DFT results

| crystal | space group | theory | mean bond length between the P site and its 6 nearest neighbours [Å] |
|---|---|---|---|
| monoclinic Nb$_2$Ta$_3$P$_5$ | Cm | GGA-PBEsol | 2.520 |